Formula  Space group  Theory  Cell volume V (24 atoms) [Å³]
Sn2CGe  Cm, no. 8  PET-MAD-S 1.6 (machine-learned potential)  521.6